With r²SCAN with spin–orbit coupling, we obtain for CaMg2VF8 in Cmmm an orbital moment per V atom (M ∥ a) of -0.026 Bohr magnetons.
Calculations on tetragonal NbMnNi2 in P4/mmm, tetragonal with r²SCAN with spin–orbit coupling yield a local orbital moment on Nb for spin quantisation along the c axis of -0.018 Bohr magnetons, a local orbital moment on Ni for spin quantisation along the c axis of 0.007 Bohr magnetons and an orbital moment per Ni atom (M ∥ a) of 0.006 Bohr magnetons.
Calculations on hexagonal MnRuAs in P-62m, hexagonal with r²SCAN with spin–orbit coupling yield an orbital moment per Ru atom (M ∥ a) of 0.001 Bohr magnetons.
With r²SCAN with spin–orbit coupling, we obtain for Zr4FePt in I422 a local orbital moment on Zr for spin quantisation along the c axis of -0.006 Bohr magnetons, a local orbital moment on Fe for spin quantisation along the c axis of 0.039 Bohr magnetons, a local orbital moment on Pt for spin quantisation along the c axis of 0.020 Bohr magnetons and an orbital moment per Fe atom (M ∥ a) of 0.066 Bohr magnetons.
With r²SCAN with spin–orbit coupling, we obtain for monoclinic CrTaO4 in P2/c, monoclinic an orbital magnetic moment of chromium with spins along the b axis of -0.032 Bohr magnetons.
With r²SCAN with spin–orbit coupling, we obtain for Zr2Mn3Ni in R-3m a local orbital moment on Ni for spin quantisation along the c axis of 0.040 Bohr magnetons and an orbital moment per Ni atom (M ∥ a) of 0.036 Bohr magnetons.
Calculations on hexagonal WCo2 in P6_3/mmc, hexagonal with r²SCAN with spin–orbit coupling yield an orbital moment per W atom (M ∥ a) of -0.030 Bohr magnetons.
Calculations on W3Co3N in Fd-3m with r²SCAN with spin–orbit coupling yield an orbital moment per W atom (M ∥ a) of -0.025 Bohr magnetons.
With r²SCAN with spin–orbit coupling, we obtain for cubic AgCuCr4Se8 in F-43m, cubic an orbital moment per Ag atom (M ∥ a) of 0.008 Bohr magnetons, an orbital moment per Cu atom (M ∥ a) of 0.015 Bohr magnetons and an orbital moment per Cr atom (M ∥ a) of -0.010 Bohr magnetons.
Calculations on cubic Ba2InRuO6 in Fm-3m, cubic with r²SCAN with spin–orbit coupling yield a local orbital moment on O for spin quantisation along the c axis of 0.003 Bohr magnetons and an orbital moment per O atom (M ∥ a) of 0.003 Bohr magnetons.
With r²SCAN with spin–orbit coupling, we obtain for half-Heusler TiFeSb an orbital moment per Ti atom (M ∥ a) of -0.012 Bohr magnetons and an orbital moment per Fe atom (M ∥ a) of 0.050 Bohr magnetons.
Calculations on Nb2FePt in P4/mmm with r²SCAN with spin–orbit coupling yield a local orbital moment on Pt for spin quantisation along the c axis of -0.002 Bohr magnetons, an orbital moment per Nb atom (M ∥ a) of -0.001 Bohr magnetons and an orbital moment per Fe atom (M ∥ a) of 0.041 Bohr magnetons.
With r²SCAN with spin–orbit coupling, we obtain for CrGe2F6 in C2/c an orbital magnetic moment of chromium with spins along the b axis of -0.032 Bohr magnetons.
With r²SCAN with spin–orbit coupling, we obtain for cubic HfCoSn in F-43m, cubic a local orbital moment on Co for spin quantisation along the c axis of 0.070 Bohr magnetons and an orbital moment per Co atom (M ∥ a) of 0.072 Bohr magnetons.
With r²SCAN with spin–orbit coupling, we obtain for monoclinic Rb2NaMnO4 in P2_1/m, monoclinic an orbital magnetic moment of manganese with spins along the b axis of -0.021 Bohr magnetons.
Calculations on V2Fe3 in I4/mmm with r²SCAN with spin–orbit coupling yield a local orbital moment on V for spin quantisation along the c axis of -0.024 Bohr magnetons and an orbital moment per V atom (M ∥ a) of -0.026 Bohr magnetons.